First-principles data

Compound & Symmetry & Case & Functional & Remark & Result \\
\hline
AlPO3Se & P1 & - & r2SCAN & - & min. optical phonon freq. at Γ (imag. as negative) 71.08 cm-1; direction-averaged optical dielectric constant 2.861; long-wavelength index of refraction (isotropic average) 1.691 \\
Ta3Al2C(110)/magnesium stannide (110) interface & - & - & r2SCAN+rVV10 with HSE06 band edges & this method failed a lab check: a barrier's change between two metals on one substrate & electron barrier height 0.22 eV; hole barrier height -0.18 eV \\
Al3LuPb2O8 & Pn-3m & - & r2SCAN & has imaginary modes & ε_inf 3.70; optical refractive index 1.92; Δn 0.000; sub-gap reflectivity R 0.100; high-frequency polarizability α_∞ 23.5 Å³ per formula unit; maximum polar-mode LO frequency ω_LO 966 cm-1 \\
C8H12Cl6N4O2Re & P21/c & - & r2SCAN+rVV10 & - & E_above_hull 196 meV/atom; cohesion energy 4.40 eV atom⁻¹; ρ 2.44 g/cm3; ΔE_f with SOC -0.443 eV atom⁻¹ \\
SnTiO4 & I41md & conduction-band electrons & r2SCAN + SOC & - & S at carrier concentration 1e+18 cm⁻³ and T = 300 K -514 uV/K; S at carrier concentration 1e+19 cm⁻³ and T = 300 K -318 uV/K; S at carrier concentration 1e+20 cm⁻³ and T = 300 K -140 uV/K; S at carrier concentration 1e+21 cm⁻³ and T = 300 K -41 uV/K \\
NiCu4Si2S7 & P1 & - & r2SCAN & - & dω_max/dP 6.0 cm-1/GPa; Gruneisen parameter of the highest phonon mode 0.99; minimum phonon Gruneisen parameter with a low-frequency cutoff of 50 cm-1 0.0; bulk modulus 88 GPa \\
Hg2Zn3MgO6 & Pm & - & r2SCAN & doubtful & hole effective mass m_h* harmonically averaged over directions 1.138 m0 \\
MnCuGeS4 & Imma & - & r2SCAN & - & bulk modulus B_0 81 GPa \\
CoMnTiSi & F-43m & 600 K & r2SCAN & - & median MFP of heat-carrying phonons 18 nm; v_median of heat-carrying phonons 3.3 km s⁻¹; thermal-conductivity-weighted median phonon lifetime 6.6 ps \\
CaRb3Ge2Cl9 & P-3m1 & - & r2SCAN+rVV10 & - & Ge NQCC (absolute value) 0.579 MHz; highest Ge NQR frequency 0.096 MHz \\
PbSn2Si5 & P-42m & uniaxially strained by -1.5% along [001] & r2SCAN+SOC & - & atomic volume 25.5 Å³/atom \\
ZnPdTi2 & I4/mmm & - & r2SCAN & - & Bader partial charge averaged over Ti sites 1.10 e; Bader partial charge averaged over Pd sites -1.54 e; Bader partial charge averaged over Zn sites -0.66 e \\
InRu2Sc & Fm-3m & - & r2SCAN & - & imaginary part of the dielectric constant due to interband transitions at 0.5 eV 113; imaginary part of the dielectric constant due to interband transitions at 0.75 eV 47; imaginary part of the dielectric constant due to interband transitions at 1 eV 34; imaginary part of the dielectric constant due to interband transitions at 1.25 eV 18; imaginary part of the dielectric constant due to interband transitions at 1.5 eV 8.4; imaginary part of the dielectric constant due to interband transitions at 2 eV 11 \\
In5CoLa & P4/mmm & - & LDA & - & density of electronic states g(E) within roughly 0.2 eV on either side of the Fermi level 0.432 states/eV per atom \\
CaZn2TcN4 & Pmn21 & - & r2SCAN & - & electron effective mass along b 2.5 m0; m_e* along c 2.8 m0; electron m* (∥ a) 15 m0 \\
RuMgSi4 & I4/mcm & 99Ru Mössbauer effect & r2SCAN & - & δ(Ru) relative to metallic Ru -0.22 mm/s; signed quadrupole coupling constant (QCC) of Ru 0.16 mm/s; ruthenium electric field gradient (V_zz) 2.06 ×10²¹ V/m²; EFG asymmetry parameter η at the Ru site 0.00 \\
MnCeRbSe3 & Cmcm & - & r2SCAN+rVV10 & - & Mn NQCC (absolute value) 27.4 MHz; highest Mn NQR frequency 8.13 MHz \\
MAX-phase GaTa2C & - & Si_i & r2SCAN & - & binding energy (BE) of one additional Si atom -1.71 eV; volume change on inserting one Si atom 7.4 Å^3; change in total magnetic moment of the cell on adding one Si atom 0.00 Bohr magnetons \\
Nb2B & I4/mcm & - & r2SCAN & - & 11 component of the elastic stiffness tensor in Voigt notation 451 GPa; 12 component of the elastic stiffness tensor in Voigt notation 84.5 GPa; 13 component of the elastic stiffness tensor in Voigt notation 153 GPa; 33 component of the elastic stiffness tensor in Voigt notation 384 GPa; 44 component of the elastic stiffness tensor in Voigt notation 169 GPa; 66 component of the elastic stiffness tensor in Voigt notation 155 GPa \\
Ca5Si2N6 & C2/m & small hole polaron & r2SCAN & - & self-trapping energy 0.27 eV; energy level above the valence band maximum 0.82 eV; lattice distortion energy 0.55 eV; hopping energy barrier E_hop 0.07 eV \\
ordered CdS0.6Te0.4 & I-4m2 & - & PBEsol & - & hole effective mass m_h* harmonically averaged over directions 0.176 m0; Hill shear modulus 15.58 GPa; modulus of elasticity (Hill average) 42.49 GPa; elastic constant C11 80.73 GPa; elastic constant C12 33.04 GPa \\
GaCuSb & I4mm & - & LDA & - & density of electronic states g(E) within roughly 0.2 eV on either side of the Fermi level 0.387 states/eV per atom; Fermi-surface average of v_F 9.221 10⁵ m/s \\
WNiHoNaO6 & P21 & - & r2SCAN+U & - & mean Bader basin volume V_Bader of Na 7.8 Å^3; mean Bader basin volume V_Bader of Ho 12.3 Å^3; mean Bader basin volume V_Bader of Ni 8.8 Å^3; mean Bader basin volume V_Bader of W 8.6 Å^3; mean Bader basin volume V_Bader of O 12.5 Å^3 \\
IrNiCsF6 & Imma & - & r2SCAN+U & - & first-neighbor distance r(Ni–F) 1.97 Å; first-neighbor distance r(Ir–F) 2.00 Å; first-neighbor distance r(Cs–F) 3.09 Å \\